Simulation summary

When Sc3ZnN in Imma is calculated with DFT (r2SCAN), the crystallographic density Dx is 4.25 g/cm³. When Ag5SeF4 in I4/m is calculated with DFT (r2SCAN), the crystallographic density Dx is 7.31 g/cm³.